[LDA] InB3P2As2 (space group P3m1): unit cell volume = 121.2 Å³, number of atoms in the cell = 8
[r2SCAN+rVV10] rhombohedral TaHSeS (space group #160): unit cell volume (hexagonal axes) = 193.0 Å³, number of atoms in the cell = 12, volume per atom = 16.08 Å³